First-principles data

[rigid-ion Morse (force field)] Sr2ZrTiO6 (space group Amm2) (remark: doubtful): unit cell volume = 264.2 Å³, number of formula units Z = 2
[r2SCAN+rVV10] Pt2Ru2GeSi (space group R3m): unit cell volume (hexagonal axes) = 551.0 Å³, number of formula units Z = 6, volume per atom = 15.31 Å³
[DFT-PBE] TaPO5 (space group P4/nmm): unit cell volume (14 atoms) = 171.7 Å³
[DFT-r2SCAN] Sr3CaU2N6 (space group C2/m): volume of the unit cell = 393.8 Å³, number of formula units Z = 2, volume per atom = 16.41 Å³